DFT (r2SCAN) run on La-Mg-Pd compound LaMgPd in Pmma, orthorhombic finished: energy above hull = 23 meV/atom, cohesive energy = 3.88 eV/atom, states at Fermi level = 0.66 per eV per atom, unenhanced Sommerfeld coefficient = 4.65 mJ/(mol K²), density = 6.10 g/cm³
DFT (r2SCAN) run on Li3TaO4 in P2/c finished: density at 300 K = 5.79 g/cm³, static bulk modulus = 101 GPa, bulk modulus at 0 K = 95 GPa, bulk modulus at 300 K = 91 GPa, heat capacity at constant pressure at 300 K = 156.0 J/(mol K), specific heat at 300 K = 0.587 J/(g K)
r²SCAN+U run on copper magnesium cobalt oxide (Cu3MgCo4O12) in Im-3, cubic finished: energy above hull = 130 meV/atom, states at Fermi level = 0.35 per eV per atom, unenhanced Sommerfeld coefficient = 16.4 mJ/(mol K²), density = 6.10 g/cm³
DFT (r2SCAN) run on hafnium iron phosphide (Hf2Fe12P7) in P-6, hexagonal finished: energy above hull = 8 meV/atom, cohesive energy = 4.93 eV/atom, states at Fermi level = 0.26 per eV per atom, unenhanced Sommerfeld coefficient = 12.8 mJ/(mol K²), density = 8.48 g/cm³, formation energy with spin-orbit coupling = -0.529 eV/atom
DFT (r2SCAN) run on Cu-In compound Cu3In7 in Im-3m, cubic finished: energy above hull = 67 meV/atom, cohesive energy = 2.85 eV/atom, states at Fermi level = 0.37 per eV per atom, unenhanced Sommerfeld coefficient = 8.7 mJ/(mol K²), density = 7.89 g/cm³
DFT (r2SCAN) run on LaMgNi in Pmma finished: energy above hull = 10 meV/atom, cohesive energy = 3.65 eV/atom, states at Fermi level = 0.69 per eV per atom, unenhanced Sommerfeld coefficient = 4.86 mJ/(mol K²), density = 5.43 g/cm³
r²SCAN+U run on Ra4Mn3CmO12 in R-3m, rhombohedral finished: energy above hull = 7 meV/atom, states at Fermi level = 0.14 per eV per atom, unenhanced Sommerfeld coefficient = 0.40 ×10⁻⁴ k_B/K per atom, density = 8.58 g/cm³, net moment = 9 μB per formula unit, formation energy with spin-orbit coupling = -2.642 eV/atom
DFT (r2SCAN) run on La-Cu-Au-Al compound LaCuAu4Al2 in R-3m, rhombohedral finished: energy above hull = 72 meV/atom, cohesive energy = 4.13 eV/atom, states at Fermi level = 0.34 per eV per atom, unenhanced Sommerfeld coefficient = 6.40 mJ/(mol K²), density = 11.44 g/cm³, formation energy with spin-orbit coupling = -0.562 eV/atom
DFT (r2SCAN) run on barium rhodate (BaRhO3) in P6_3/mmc, hexagonal finished: energy above hull = 5 meV/atom, cohesive energy = 5.06 eV/atom, states at Fermi level = 0.47 per eV per atom, unenhanced Sommerfeld coefficient = 5.55 mJ/(mol K²), density = 6.69 g/cm³
DFT (r2SCAN) run on Zr4RuN2 in Cmcm finished: energy above hull = 54 meV/atom, cohesive energy = 6.82 eV/atom, states at Fermi level = 0.48 per eV per atom, unenhanced Sommerfeld coefficient = 7.84 mJ/(mol K²), density = 7.54 g/cm³
DFT (r2SCAN) run on strontium niobium fluoride (SrNbF7) in P2_1/m, monoclinic finished: isochoric heat capacity (50 K) = 42.3 J/(mol K), isochoric heat capacity (100 K) = 91.8 J/(mol K), isochoric heat capacity (200 K) = 155.7 J/(mol K), isochoric heat capacity (298 K) = 185.4 J/(mol K), isochoric heat capacity (600 K) = 213.3 J/(mol K), isochoric heat capacity (1000 K) = 220.5 J/(mol K)
r²SCAN+U run on Cs2MnV2O6Br2 in Cmm2 finished: isochoric heat capacity (50 K) = 117 J/(mol K), isochoric heat capacity (100 K) = 178 J/(mol K), isochoric heat capacity (200 K) = 235 J/(mol K), isochoric heat capacity (298 K) = 264 J/(mol K), isochoric heat capacity (600 K) = 302 J/(mol K), isochoric heat capacity (1000 K) = 316 J/(mol K)